First-principles data

SnTiO3 (space group No. 87) / r²SCAN+rVV10 / ab-plane effective electron mass: 2.3 m₀ / m_e* along c: 0.60 m₀
C32H22CuN8O4S4 (space group No. 1) / r²SCAN+rVV10 / m_e* along c: 1.8 m₀ / electron effective mass m_e* at 3° from a: 11 m₀
LuRb3F6 (space group No. 12) / r2SCAN meta-GGA / effective electron mass at 8° to the a* axis: 0.51 m₀ / electron effective mass along b: 0.53 m₀ / effective electron mass at 8° to the c direction: 0.57 m₀
InLaSr2Te4 (space group No. 10) / r²SCAN+rVV10 / electron effective mass along b: 0.32 m₀ / conduction-band effective mass along the [101] axis: 0.34 m₀ / electron effective mass along an axis tilted 2 degrees from [10−1]: 4.0 m₀